Computed values

[r²SCAN+U] V4O3F9 (P1, #1): E_hull = 16 meV/atom, mass per unit volume = 3.50 g/cc
[SOGGA] PtPb2 (I4/mcm), (100) surface, 7.0 Å film: workfunction = 3.5 eV